First-principles data

With VASP (PBE), we obtain for InAs strained by +0.25% and capped with InP, cation layer first (remark: positive if it keeps its carrier in the second material) a valence-band discontinuity ΔE_V of 0.171 eV and a conduction band discontinuity of 0.506 eV.
With our DFT code (LDA), we obtain for Ga3InAs4 strained by +0% and capped with AlP, cation layer first (remark: positive if it keeps its carrier in the second material) a valence-band discontinuity ΔE_V of 0.604 eV and a conduction band discontinuity of 0.520 eV.
Calculations on GaInPAs/Ge with a cation-terminated interface and Ga–Sn pairs at +1% strain with HSE06 with PBE spin-orbit shift and PBE potential alignment (remark: positive if it keeps its carrier in the second material) yield a valence-band discontinuity ΔE_V of 1.23 eV and a conduction band discontinuity of -0.496 eV.
Calculations on Ga3InAs4 strained by +0.8% and capped with MgCdSe2, cation layer first with VASP (LAK) (remark: positive if it keeps its carrier in the second material) yield a valence-band discontinuity ΔE_V of 1.64 eV and a conduction band discontinuity of -0.136 eV.